First-principles data

- TaW3S7Se in Pm, neutral tungsten-site vacancy (next to 4 S and 2 Se), supercell size: 24 atoms, reference: pure elements: HSE06+D3(BJ) (remark: doubtful: it includes the strain energy of another functional's geometry) energy of formation 6.30 eV
- Tm3PbC in Pm-3m, neutral C vacancy, C-rich: DFT (r2SCAN) energy of formation 2.62 eV